Simulation summary

UY2K3Se6 (C2/m) / r²SCAN+rVV10 / energy above the convex hull 4 meV per atom / E_coh 4.72 eV/atom / density 4.77 g/cc / ΔHf (incl. SOC) -1.901 eV/atom
C12H12Ag2CoN8 (P-421c) / r²SCAN+rVV10 / energy above the convex hull 195 meV per atom / E_coh 4.85 eV/atom / density 2.38 g/cc